When Hf4Co7Ge6 (space group Im-3m) is calculated with GGA-PBEsol, the volume of the unit cell (34 atoms) is 467.2 Å³.
We ran PET-OMat-S (machine-learned potential) on CO2 (space group C2221) and found that its volume of the unit cell is 195.5 Å³, its number of formula units Z is 8 and its volume per atom is 8.147 Å³.
We ran WC on T′-La2CuO4 and found that its volume of the unit cell is 196.9 Å³, its number of atoms in the cell is 14 and its volume per atom is 14.07 Å³.
We ran r²SCAN on pre-perovskite PbTiO3 (space group I4/m) and found that its volume of the unit cell is 588.6 Å³, its number of formula units Z is 8 and its volume per atom is 14.71 Å³.